With r2SCAN+U, we obtain for Mn2Au2O5 (C2/m, #12) a volume of the unit cell (Z = 4) of 508.0 Å³.